DFT results

Compound  Space group  Theory  Result
monoclinic Pt5IrSc4  C2/m  r2SCAN  mean Bader basin volume (Sc) 9.6 Å³; mean Bader basin volume (Ir) 21.2 Å³; mean Bader basin volume (Pt) 21.8 Å³
orthorhombic CuCaSrSb2  Cmc2_1  r2SCAN+rVV10  mean Bader basin volume (Sr) 21.8 Å³; mean Bader basin volume (Ca) 13.9 Å³; mean Bader basin volume (Cu) 18.2 Å³; mean Bader basin volume (Sb) 43.4 Å³
orthorhombic Ru3TaP2  Pmc2_1  r2SCAN  mean Bader basin volume (Ta) 12.7 Å³; mean Bader basin volume (Ru) 14.4 Å³; mean Bader basin volume (P) 12.8 Å³
C10H20O2Si  P-1  r2SCAN+rVV10  mean Bader basin volume (H) 6.2 Å³; mean Bader basin volume (Si) 3.6 Å³; mean Bader basin volume (C) 9.0 Å³; mean Bader basin volume (O) 18.2 Å³